DFT results

compound	space group	case	theory	remark	result
C2H2N2O	Pnma	at 4 GPa	r2SCAN+D3(BJ)	-	computed band gap 3.98 eV
Al5Cu2	C2/m	-	PBEsol	-	intrinsic resistivity at 300 K 5.4 uOhm cm
film of HoTl(110) [Pm-3m] on Gd2O3(110) [Ia-3]	-	-	r2SCAN+rVV10	this method failed a lab check: work of separation	ideal work of separation (W_sep) 2.09 J/m2
gold(I) sulfide	Pn-3m	-	r²SCAN	-	bulk modulus divided by modulus of rigidity 16.6; longitudinal sound velocity vL 2.96 km s⁻¹; transverse speed of sound 0.70 km s⁻¹; Debye-averaged speed of sound 0.80 km s⁻¹; Debye temp. 82 K; minimum lattice thermal conductivity κ_min 0.29 W/(m K)
NaLa(SO4)2	P-1	-	r²SCAN	-	hole Fröhlich coupling constant 11.0; average LO phonon energy 49 meV
GdLaCl3	C2/m	-	HSE06	-	computed minimum direct band gap 0.89 eV
SnSiCo6Ge4	P6/mmm	-	HSE06	doubtful	average DOS within approximately ±0.4 eV of the Fermi level 0.202 states/eV per atom
Ti2PtSi2	P4/mbm	-	PET-MAD-S 1.6 (machine-learned potential)	-	atomic volume 14.8 A^3/atom
bis(pentafluorophenyl) telluride	P21	(11-2) face	r2SCAN+D4	-	E_surf 0.10 J/m2
ordered Al0.625Ga0.375N	C222	-0.75% uniaxial strain along [100]	PBEsol	-	average electron effective mass 0.33 m0
TiPdCu	I4mm	-	r²SCAN	-	principal EFG component Vzz at the Ti site -0.07 ×10²¹ V/m²; EFG asymmetry parameter η at the Ti site 0.00; unsigned quadrupole coupling constant (QCC) of Ti 0.388 MHz; position of the highest-frequency peak in the titanium NQR spectrum 0.083 MHz; principal EFG component Vzz at the Pd site -4.61 ×10²¹ V/m²; EFG asymmetry parameter η at the Pd site 0.00
CuNb2	P63/mmc	-	PET-OMat-S (machine-learned potential)	-	atomic volume 16.3 A^3/atom
AuYBaSi3	Fmmm	-	r²SCAN	-	CIE L* 75; CIE 1976 a* coordinate -4; yellowness (b*) 2; C*ab 4
InMnBi2O6	P1	-	r2SCAN+U	-	unsigned on-site spin magnetic moment (Mn, w/ SOC) 3.36 Bohr magnetons; net μ_spin (SOC) 3.99 μB per formula unit
Zn(NH3)CO3	Pna21	hole-type charge carriers	r2SCAN + SOC	-	(S²σ/τ)_max at T = 300 K 9.8 ×10¹⁰ W/(m K² s); (S²σ/τ)_max at T = 600 K 17 ×10¹⁰ W/(m K² s); (S²σ/τ)_max at T = 900 K 18 ×10¹⁰ W/(m K² s)
GaAsS3	Cmc21	-	HSE06+D3	-	computed minimum direct band gap 2.14 eV; density 4.24 g cm⁻³; energy above the lowest-energy combination of other phases 89 meV per atom
Al4AgNi3	P4/mmm	(110) face, 4.1 Å film	PBEsol+DMFT	-	largest persistent d-electron local moment in the paramagnet 0.064 Bohr magnetons; instantaneous d-shell moment (maximum over sites) 0.951 Bohr magnetons; mass enhancement m*/m 1.166
K2LiAlP2	Ibam	electrons	HSE06 + SOC	-	peak thermoelectric power factor per relaxation time at 300 K for a thermopower magnitude of 100 μV/K or more 6.7 ×10¹⁰ W/(m K² s); peak thermoelectric power factor per relaxation time at 600 K for a thermopower magnitude of 100 μV/K or more 34 ×10¹⁰ W/(m K² s)
W2AlLiN4	Pnnm	carriers: holes	HSE06	-	mh* in the lightest direction (HSE06) 0.30 m0; mh* in the heaviest direction (HSE06) 0.97 m0; assured m*_DOS,h (HSE06) 0.44 m0; HSE06 hole complexity factor 1.2; assured hole Fermi surface complexity factor (HSE06) 1.2; minimum vertical separation between the two highest valence bands near the VBM (HSE06) 0.91 eV
Hf2Nb2CN3	P2/m	(110) surface, 5.3 Å film	PBEsol+DMFT	-	largest persistent d-electron local moment in the paramagnet 0.053 Bohr magnetons; instantaneous d-shell moment (maximum over sites) 1.594 Bohr magnetons; mass enhancement m*/m 1.052
W3Ta	Immm	-	r²SCAN	-	density of states at the Fermi level 0.34 per eV per atom
GdKO2	P63/mmc	-	r²SCAN	-	me* in the ab plane 0.99 m0; electron effective mass along [001] 0.85 m0
VMg5Cl12	C2/m	-	r2SCAN+U+rVV10 shifted to the HSE06 gap	-	direct absorption onset at α = 1 μm⁻¹ 5.66 eV; computed absorption onset energy minus bandgap 0.92 eV; direct absorption onset at α = 10 μm⁻¹ 7.26 eV; direct absorption coefficient at 589 nm 0.00 per μm; theoretical maximum power conversion efficiency of a 0.5 μm thick solar cell from direct absorption 0.0 %
HfTiBe2Si2	P-3m1	-	phonons alone in r2SCAN, at 300 K	-	electron λ_mfp (300 K, r2SCAN) 21.6 nm